With DFT (PBE), we obtain for CuZrSi2 (space group P4/nmm) a B_0 of 131 GPa.
Calculations on (C4H8S2)(C2I2) (space group C2/m) with r2SCAN+D4 yield a magnetization M of 0.00 Bohr magnetons per atom.